Formula; Symmetry; Method; Result
CeHf2O6; P42/mnm; DFT-PBE; "ρ 7.90 g cm⁻³; energy above the convex hull of competing phases 82 meV/atom; cohesive energy 7.36 eV/atom"
Li₃VO₄ (trilithium vanadate); I4̄2m; r²SCAN, static, by perturbation theory; "powder-averaged static SHG coefficient 1.73 pm/V; max. static d_eff (all polarizations parallel) 2.36 pm/V"